crystal & symmetry & case & theory & remark & result \\
\hline
CaCuSb & P63/mmc & Ca vacancy & HSE06 & - & trap level E_t − E_v (0/-) 0.00 eV; trap depth E_c − E_t (0/-) 0.29 eV; trap level E_t − E_v (-/2-) 0.02 eV; trap depth E_c − E_t (-/2-) 0.27 eV \\
O3-NaRhO₂ & - & Ca_Na center & r2SCAN with HSE06 band edges & further charges may be stable & trap level E_t − E_v (+/0) 2.49 eV; trap depth E_c − E_t (+/0) 0.73 eV \\
germanium-I & - & (Hᵢ–C_Ge) defect complex & r²SCAN & at or just beyond a band edge in HSE06 & trap level E_t − E_v (+/0) -0.15 eV \\
monoclinic O9 Ta3 Y1 & #11 & v_Y center & r2SCAN with HSE06 band edges & By its imaginary polar vibration the perfect crystal would distort at 0 K, and these numbers are for the undistorted form & trap level E_t − E_v (+/3-) 1.09 eV; trap depth E_c − E_t (+/3-) 3.80 eV \\
trigonal O2 S1 Se1 Sr2 Zn2 & #156 & v_Sr center, 1b site (1/3, 2/3, 0.49) & r2SCAN with HSE06 band edges & - & trap level E_t − E_v (-/2-) 1.07 eV; trap depth E_c − E_t (-/2-) 2.03 eV \\
monoclinic zirconium dioxide & #14 & F_O center, on the 4e position, fractional coordinates 0.43, 0.17, 0.66 & DD-RSH-CAM & further charges may be stable & trap level E_t − E_v (+/0) 5.77 eV; trap depth E_c − E_t (+/0) 0.39 eV \\
monoclinic Cu1 Se2 Y1 & #12 & Seᵢ center & HSE06 & further charges may be stable & trap level E_t − E_v (0/-) 1.72 eV; trap depth E_c − E_t (0/-) 0.25 eV; trap level E_t − E_v (-/2-) 1.89 eV; trap depth E_c − E_t (-/2-) 0.08 eV \\
rutile SnO2 & P42/mnm & Al on Sn's site next to Zn on Sn's site & HSE06 & the host may rearrange around Al_Sn–Zn_Sn(-1) & trap level E_t − E_v (-/2-) 1.71 eV; trap depth E_c − E_t (-/2-) 1.13 eV \\